When VWC (space group Pmn21, orthorhombic) is calculated with GGA-PBEsol, the compression modulus is 306 GPa.
We ran GGA-PBEsol on TaMo2CN2 (space group P3m1, trigonal) and found that its compression modulus is 366 GPa.
We ran r²SCAN on YbMgGe (space group Pnma, orthorhombic) and found that its compression modulus is 56 GPa.
We ran r2SCAN+rVV10 on PtSi2As2 (space group Cc, monoclinic) and found that its compression modulus is 124 GPa.
We ran GGA-PBEsol on MgZnO2 (space group P-6m2, hexagonal) (+2% [1-100] uniaxial strain) and found that its compression modulus is 141 GPa.
When Sc4Ag2ZnSn2 (space group P-3m1, trigonal) is calculated with r²SCAN, the compression modulus is 58 GPa.
Measurements on CaSe (Fm-3m) at ambient pressure find a bulk modulus of 52 GPa (298 K, isothermal). When rock-salt calcium selenide (P = 2 GPa) is calculated with PET-OMAD-S (machine-learned potential), the compression modulus is 59 GPa.
When InI (space group Cmcm) (at 4 GPa) is calculated with PET-OMAD-S (machine-learned potential), the compression modulus is 42 GPa.